With PBEsol, we obtain for Zr₆NbN₈ [Fm-3m, #225] a B0 of 245 GPa.

Calculations on Pd7Te [Fm-3m] with r2SCAN yield a B0 of 168 GPa.

Calculations on hafnium disilicide (HfSi₂) [P6₄22, #181] with r2SCAN yield a B0 of 144 GPa.

With r2SCAN, we obtain for Sr₃Pd₄Al₂ [C2/m, #12] a B0 of 60 GPa.

Calculations on AgBiF₄ [P4/mmm, #123] with r2SCAN yield a B0 of 81 GPa.

Calculations on La₃PdN [Pnma, #62] with r2SCAN yield a B0 of 73 GPa.

Calculations on K₂ScSbTe₂S₂ [P2/m, #10] with PBEsol yield a B0 of 35 GPa.

With r2SCAN+rVV10, we obtain for In4SnSe2S6 [Cm] a B0 of 52 GPa.